Simulation summary

Ca2HfO4 (Pbam, no. 55) / r2SCAN meta-GGA / elastic constant (C11) 268 GPa / elastic constant (C12) 90.0 GPa / elastic constant (C13) 63.8 GPa / elastic constant (C22) 185 GPa / elastic constant (C23) 89.6 GPa / elastic constant (C33) 305 GPa
K2CeSi6O15 (C2/c, no. 15) / r2SCAN meta-GGA / elastic constant (C46) -0.4 GPa
Y6Ir5 (Immm, no. 71) / r2SCAN meta-GGA / elastic constant (C11) 181 GPa / elastic constant (C12) 81.7 GPa / elastic constant (C13) 90.6 GPa / elastic constant (C22) 196 GPa / elastic constant (C23) 75.2 GPa / elastic constant (C33) 180 GPa
Y4N2Te2S (C2/m, no. 12) / r2SCAN meta-GGA / elastic constant (C46) -7.7 GPa
cubic antiperovskite PdCu3N / r2SCAN meta-GGA / elastic constant (C11) 302 GPa / elastic constant (C12) 121 GPa / elastic constant (C44) 53.2 GPa
Cu2HgGeTeSe3 (Cm, no. 8) / r2SCAN+rVV10 / elastic constant (C46) -0.8 GPa
Mn2Co3Zn3 (Pmmm, no. 47) / r2SCAN meta-GGA / elastic constant (C44) 77.2 GPa / elastic constant (C55) 130 GPa / elastic constant (C66) 127 GPa
Ni3AlSi (C2/m, no. 12) / r2SCAN meta-GGA / elastic constant (C11) 335 GPa / elastic constant (C12) 128 GPa / elastic constant (C13) 132 GPa / elastic constant (C22) 338 GPa / elastic constant (C23) 154 GPa / elastic constant (C33) 308 GPa
rhombohedral YOCl / r2SCAN+rVV10 / elastic constant (C11) 135 GPa / elastic constant (C12) 47.3 GPa / elastic constant (C13) 15.7 GPa / elastic constant (C33) 39.5 GPa / elastic constant (C44) 9.8 GPa / elastic constant (C14) 2.0 GPa
MoIrP (Pnma) / r2SCAN meta-GGA / elastic constant (C11) 380 GPa / elastic constant (C12) 175 GPa / elastic constant (C13) 233 GPa / elastic constant (C22) 433 GPa / elastic constant (C23) 150 GPa / elastic constant (C33) 488 GPa
Ca2PtRhO6 (C2/m, no. 12) / r2SCAN meta-GGA / elastic constant (C46) -5.0 GPa
BaSrSb2As2 (Pm, no. 6) / r2SCAN+rVV10 / elastic constant (C46) 3.6 GPa
LaZnSbO (R-3m, no. 166) / r2SCAN meta-GGA / elastic constant (C11) 124 GPa / elastic constant (C12) 42.4 GPa / elastic constant (C13) 42.4 GPa / elastic constant (C33) 136 GPa / elastic constant (C44) 6.0 GPa / elastic constant (C14) 0.6 GPa
ScMnSi (P-62m, no. 189) / r2SCAN meta-GGA / elastic constant (C11) 179 GPa / elastic constant (C12) 40.8 GPa / elastic constant (C13) 65.6 GPa / elastic constant (C33) 176 GPa / elastic constant (C44) 96.8 GPa
ordered Hg0.5Zn0.5S (I-42d, no. 122) / r2SCAN meta-GGA / elastic constant (C11) 88.3 GPa / elastic constant (C12) 60.0 GPa / elastic constant (C13) 58.9 GPa / elastic constant (C33) 83.7 GPa / elastic constant (C44) 33.8 GPa / elastic constant (C66) 34.6 GPa
BiIn2Te3 (Immm) / r2SCAN+rVV10 / elastic constant (C11) 61.3 GPa / elastic constant (C12) 25.5 GPa / elastic constant (C13) 36.8 GPa / elastic constant (C22) 102 GPa / elastic constant (C23) 25.4 GPa / elastic constant (C33) 60.6 GPa
Mg2Ni2Ge3 (C2/m) / r2SCAN meta-GGA / elastic constant (C44) 56.7 GPa / elastic constant (C55) 39.1 GPa / elastic constant (C66) 27.7 GPa / elastic constant (C15) 6.3 GPa / elastic constant (C25) 12.0 GPa / elastic constant (C35) 14.2 GPa
SnGe2S6 (C2/c, no. 15) / r2SCAN+rVV10 / elastic constant (C46) 5.6 GPa
C6H16Br4N2Pb (P21/c) / r2SCAN+rVV10 / elastic constant (C11) 21.1 GPa / elastic constant (C12) 9.3 GPa / elastic constant (C13) 12.4 GPa / elastic constant (C22) 19.2 GPa / elastic constant (C23) 12.9 GPa / elastic constant (C33) 22.8 GPa
ZrFe4P12 (Im-3, no. 204) / r2SCAN meta-GGA / elastic constant (C11) 366 GPa / elastic constant (C12) 73.7 GPa / elastic constant (C44) 127 GPa
Ti4MnFe3 (P4/mmm) / r2SCAN meta-GGA / elastic constant (C11) 363 GPa / elastic constant (C12) 93.4 GPa / elastic constant (C13) 67.6 GPa / elastic constant (C33) 327 GPa / elastic constant (C44) 81.0 GPa / elastic constant (C66) 86.2 GPa
Ni5HfO4(BO3)2 (Pnma) / r2SCAN+U / elastic constant (C44) 49.1 GPa / elastic constant (C55) 110 GPa / elastic constant (C66) 67.6 GPa
La4NiPt2 (C2/m, no. 12) / r2SCAN meta-GGA / elastic constant (C46) -1.3 GPa
SrRhSn2 (Cmcm, no. 63) / r2SCAN meta-GGA / elastic constant (C44) 29.3 GPa / elastic constant (C55) 59.3 GPa / elastic constant (C66) 25.5 GPa